Simulation summary

## BaZnSnF6 in P3, #143
DFT (r2SCAN) results
ferroelectric switching barrier (upper bound): 135 meV atom⁻¹
upper bound on the polar well depth: 85.8 meV atom⁻¹
intrinsic coercive field E_c (upper bound): 39.3 MV/cm
excess energy of the non-polar reference phase over the polar crystal: 135 meV atom⁻¹